First-principles data

With HSE06+BSE, we obtain for Ca2ZrO4 [Pbam] an E_B of the lowest-lying direct exciton of 0.815 eV and a BSE refractive index at 589 nm of 1.998.
Calculations on Zn(0001) on top of SrMoO4(112) with r2SCAN+rVV10 with HSE06 band edges yield an n-type SBH of 1.09 eV.
Calculations on interstitial H in kyawthuite (BiSbO4) [C2/c] (in the growth that favours it most) with r2SCAN with HSE06 band edges yield a formation energy ΔE_f with the Fermi level at the center of the bandgap of -0.03 eV.
With DFT (r2SCAN), we obtain for TbPd2Sn [Fm-3m] a L* value of 76, an a* value of -5, a CIE b* of 29 and a chroma (C*_ab) of 29.
Calculations on the V_Ba defect in tetragonal BaBiFMg [P4/nmm] (growth conditions giving the lowest defect formation energy) with r2SCAN+rVV10 with HSE06 band edges (remark: further charges may be stable) yield a formation energy (charge 0, Fermi level at VBM) of 3.49 eV, a formation energy (charge -1, Fermi level at VBM) of 3.54 eV and a formation energy (charge -2, Fermi level at VBM) of 3.73 eV.
Calculations on a monoclinic Cs4O4Rh(010) slab [C2/m] (slab thickness = 9.9 Å) with r2SCAN+D3(BJ)-ATM yield a surface formation energy of 0.57 J m⁻².
Calculations on monoclinic C13H14N2O3 [P2_1] with r2SCAN+rVV10 yield a per-atom electron population of the occupied N(2p) states of 3.1 and a nitrogen 2p band centre (filled states only, valence band top at zero) of -4.34 eV.
With r2SCAN+rVV10, we obtain for monoclinic CdCl2FK [P2_1/m] a shortest Cd–F bond length of 2.13 Å, a shortest K–F bond length of 2.51 Å and a shortest Cd–Cl bond length of 2.61 Å.
With DFT (r2SCAN), we obtain for DyPt2In [P63/mmc] a resistivity × MFP, worst axis of 16.3 ×10⁻¹⁶ Ω m².
Calculations on tetragonal V4W3 [I4/mmm] with DFT (r2SCAN) yield a G-modulus of 46 GPa and an E of 131 GPa.
With r2SCAN+U+rVV10, we obtain for monoclinic F3Fe [C2/m] a per-atom electron population of the occupied Fe(3d) states of 5.5, an iron 3d band centre (filled states only, valence band top at zero) of -5.07 eV, a per-atom electron population of the occupied F(2p) states of 5.7 and a fluorine 2p band centre (filled states only, valence band top at zero) of -2.21 eV.
Calculations on RbNbO3 [P4mm] with DFT (r2SCAN) yield an average partial charge on rubidium by Bader partitioning of 0.86 e, an average partial charge on niobium by Bader partitioning of 2.78 e and an average partial charge on oxygen by Bader partitioning of -1.21 e.
With r2SCAN+rVV10, we obtain for amorphous Si0.355C0.645:H (38 at.% H, 1.772 g/cm3) (remark: a learned potential made the glass) a k_min(300 K) in the Cahill-Pohl model of 1.5 W/(m·K), a Cahill-Pohl minimum thermal conductivity at high temperature of 1.9 W/(m·K), a longitudinal sound speed c_L of 7.51 km s⁻¹ and a transverse sound velocity of 4.61 km s⁻¹.
With r2SCAN with HSE06 band edges, we obtain for the v_O defect in monoclinic O6SrV2 [C2/m] (Wyckoff position 4i (0.02, 0, 0.68), at the chemical potential limit that most favours the defect) (remark: further charges may be stable; The perfect crystal gains by a distortion that a defect or a carrier set off in another calculation, so it is probably unstable at 0 K, and these numbers are for the undistorted form) a formation energy (charge +2, Fermi level at VBM) of -3.79 eV and a formation energy (charge +1, Fermi level at VBM) of -1.62 eV.
With DFT (r2SCAN), we obtain for the dilute limit of Cu doping in orthorhombic CGeV3 [Cmcm] (remark: it replaces Ge; with a chemical potential of -0.7 eV for the replaced atom) a ΔH_sol (elemental solute reference) of 0.45 eV.
With r2SCAN+rVV10, we obtain for rhombohedral Te2TlTm [R-3m] a square root of the per-axis mean-square displacement (MSD) of Tl at 0 K of 0.046 Å, a square root of the per-axis mean-square displacement (MSD) of Tm at 0 K of 0.037 Å and a square root of the per-axis mean-square displacement (MSD) of Te at 0 K of 0.040 Å.